Simulation summary

Formula; Symmetry; Functional; Result
Zr₂FeGe₂; P4/mbm; r²SCAN; "energy above the convex hull 70 meV per atom; cohesive energy per atom 5.41 eV/atom; N(EF) 0.32 per eV per atom; unenhanced Sommerfeld coefficient γ 3.75 mJ/(mol K²); calculated density 7.31 g/cm³"
Ta₃Co₅B₂; P4/mbm; r²SCAN; "energy above the convex hull 39 meV per atom; cohesive energy per atom 6.36 eV/atom; N(EF) 0.26 per eV per atom; unenhanced Sommerfeld coefficient γ 6.2 mJ/(mol K²); calculated density 12.4 g/cm³; formation energy E_f calculated with spin–orbit coupling (SOC) -0.373 eV/atom"
CaLaAl2Si2; P-3m1; r²SCAN; "energy above the convex hull 34 meV per atom; cohesive energy per atom 4.32 eV/atom; N(EF) 0.42 per eV per atom; unenhanced Sommerfeld coefficient γ 5.94 mJ/(mol K²); calculated density 3.51 g/cm³"
Ba3LuPd2O9; P63/mmc; r²SCAN; "energy above the convex hull 0.0 meV per atom; cohesive energy per atom 5.11 eV/atom; N(EF) 0.51 per eV per atom; unenhanced Sommerfeld coefficient γ 18.0 mJ/(mol K²); calculated density 7.24 g/cm³"